Calculated properties

InRbS2 (space group I4/mcm) was studied in r²SCAN, where its unit-cell volume equals 442.8 Å³ and its number of atoms in the cell equals 16.

Within PBEsol, Al4GaIn3SbAs7 (space group Pm) is found to have a cell volume V (16 atoms) of 408.8 Å³.

NdSBr (space group P21/c) was studied in r2SCAN+D4, where its unit cell volume (12 atoms) equals 340.0 Å³.

Hg7MgS6Se2 (space group P3m1) was studied in PET-MAD-S 1.6 (machine-learned potential), where its cell volume V equals 425.1 Å³ and its number of formula units Z equals 1.

Within r²SCAN, Cu6La9Sr2BaN12 (space group C2/m) is found to have a unit cell volume of 2136 Å³ and a number of atoms in the cell of 120.

SnCuV2 (space group P21/m) was studied in r²SCAN, where its volume of the conventional unit cell (Z = 8) equals 483.2 Å³.

CuCo2Zr3 (space group P4/mmm) was studied in r²SCAN, where its volume of the unit cell (Z = 1) equals 97.65 Å³ and its volume per atom equals 16.27 Å³.

Within EAM (force field), Ni4Co3Mo (space group I4/mmm) is found to have a unit-cell volume of 183.7 Å³, a number of atoms in the cell of 16 and a volume per atom of 11.48 Å³.

Within r²SCAN, Zr3MgCeN6 (space group Cmc21) is found to have a cell volume (Z = 4) of 554.8 Å³.

Within MACE-MPA-0 (machine-learned potential), AlBSb2 (space group R3m) is found to have a unit-cell volume (hexagonal axes, Z = 6) of 571.2 Å³.

Within r²SCAN, TlRbO2 (space group R3m) is found to have a unit-cell volume (hexagonal axes, Z = 3) of 203.7 Å³ and a volume per atom of 16.97 Å³.

Within r²SCAN, Hf3UNa4S8 (space group R-3m) is found to have a volume of the unit cell (hexagonal axes, Z = 3) of 973.4 Å³.